First-principles data

Compound  Space group  Case  observed  Functional  Remark  Result
theta-TaN  P-6m2  -  -  DFT-PBE  -  net magnetic moment μ 0.00 Bohr magnetons per atom
ScInS₂Cl₂  Pmm2  -  -  r2SCAN+rVV10  -  mean atomic volume 23.5 Å³ per atom
Ge₂Bi₂Te₅  R3m  +0.5% (0001) biaxial strain  -  rev-vdW-DF2  -  total energy per atom referenced to zero strain 0.311 meV atom⁻¹; mean in-plane stress (negative in compression) 0.357 GPa
CaNi2Ge2  I4/mmm  -  -  DFT-PBEsol  -  mean atomic volume 16.1 Å³ per atom
antifluorite Rb₂S  Fm3̄m  +1.6% (001) biaxial strain, out-of-plane dimension fixed  -  DFT-PBEsol  doubtful  hole conductivity effective mass (directional harmonic mean) 2.559 m_0
ordered AlP₀.₅Sb₀.₅  P4̄m2  -  -  DFT-PBE  -  calculated band-gap energy 0.61 eV
CuScS2  P3m1  -  -  r2SCAN+rVV10  -  formation enthalpy -1.51 eV/atom
Rb2TeI2Br4  I4/m  -  -  r2SCAN+rVV10  -  mean atomic volume 37.0 Å³ per atom
VMnNi₆  P4/mmm  -  -  r2SCAN+rVV10  -  energy relative to the most stable decomposition products 16 meV atom⁻¹; density of states at the Fermi energy 0.67 per eV per atom
LuAlF₆  P4₂/mcm  -  -  DFT-r2SCAN  -  mean atomic volume 10.9 Å³ per atom
bcc K  -  -  plasma energy = 3.9 eV  DFT-r2SCAN  -  electronic DOS in a window of about ±0.2 eV centered on the Fermi energy 0.703 states/eV per atom; average vF 8.986 10⁵ m/s; direction-averaged ωp 4.251 eV; direction-averaged ρλ 22.83 10⁻¹⁶ Ω m²
MoSiAs  P4/nmm  -  -  DFT-PBE  without LO-TO splitting  highest-frequency Γ mode without LO–TO splitting 436 1/cm